DFT results

| Formula | Space group | Case | Functional | Calculated band gap by G0W0 to which the spectrum is moved [eV] |
|---|---|---|---|---|
| HfSnS₃ (hafnium tin sulfide) | Pnma, #62 | gap: G0W0, wavelength: 589, thickness: 500 | G₀W₀@r2SCAN | 2.22 |
| Hf2Ge2Te5Se | Cm | gap: G0W0, wavelength: 1064, thickness: 500 | G₀W₀@r2SCAN | 0.67 |
| CsLiBe₂Cl₆ (cesium lithium beryllium chloride) | P1, #1 | gap: G0W0, wavelength: 157, thickness: 500 | G₀W₀@r2SCAN | 9.42 |